compound; symmetry; experiment; theory; result
Mn5B2P; I4/mcm; -; GGA-PBE; "ρ 6.99 g/cm^3; signed distance to the hull of all other phases (positive above) -1 meV/atom; crystal binding energy relative to isolated atoms 4.90 eV atom⁻¹; DOS at the Fermi level 0.90 per eV per atom"
NiAlSi; Pnma; -; r²SCAN; "ρ 4.74 g/cm^3; signed distance to the hull of all other phases (positive above) 202 meV/atom; crystal binding energy relative to isolated atoms 4.63 eV atom⁻¹; DOS at the Fermi level 0.34 per eV per atom"
IrTeSe; P3m1; -; optB86b-vdW; "ρ 9.98 g/cm^3; signed distance to the hull of all other phases (positive above) 71 meV/atom; DOS at the Fermi level 0.69 per eV per atom"
Mg3As2; I-42d; Mg3As2 (phase not stated): density = 3.148 g/cm³ (298 K, cubic); r2SCAN+rVV10; "ρ 3.13 g/cm^3; signed distance to the hull of all other phases (positive above) 31 meV/atom; crystal binding energy relative to isolated atoms 3.06 eV atom⁻¹"
Mg6CdIn; P-6m2; -; r²SCAN; "ρ 3.55 g/cm^3; signed distance to the hull of all other phases (positive above) 0 meV/atom; crystal binding energy relative to isolated atoms 1.81 eV atom⁻¹; DOS at the Fermi level 0.34 per eV per atom"
Sr2Pt3O8; C2/m; -; r²SCAN; "ρ 8.02 g/cm^3; crystal binding energy relative to isolated atoms 4.83 eV atom⁻¹"
Sm3Rh2; R-3; -; GGA-PBE; "ρ 8.79 g/cm^3; signed distance to the hull of all other phases (positive above) -1 meV/atom; DOS at the Fermi level 0.64 per eV per atom"
Ti2O3(OH)2·2H2O; P21/m; -; r2SCAN+rVV10; "ρ 2.80 g/cm^3; crystal binding energy relative to isolated atoms 4.88 eV atom⁻¹"
LiSc2MoSi2; P21/m; -; r²SCAN; "ρ 4.00 g/cm^3; signed distance to the hull of all other phases (positive above) 50 meV/atom; crystal binding energy relative to isolated atoms 4.68 eV atom⁻¹; DOS at the Fermi level 0.39 per eV per atom"
half-Heusler LiAuSb; -; -; r²SCAN; "ρ 8.54 g/cm^3; signed distance to the hull of all other phases (positive above) -90 meV/atom; crystal binding energy relative to isolated atoms 3.02 eV atom⁻¹; DOS at the Fermi level 0.37 per eV per atom"
BaCaBe4N4; P4/nbm; -; r2SCAN+rVV10; "ρ 3.80 g/cm^3; signed distance to the hull of all other phases (positive above) -3 meV/atom; crystal binding energy relative to isolated atoms 5.18 eV atom⁻¹"
Ba4CoO5; Pmmm; -; r²SCAN; "ρ 6.03 g/cm^3; crystal binding energy relative to isolated atoms 5.14 eV atom⁻¹"